Computed values

We ran r2SCAN on TiOF [Pmn21, No. 31] and found that its conventional cell volume is 69.48 Å³ and its number of formula units Z is 2.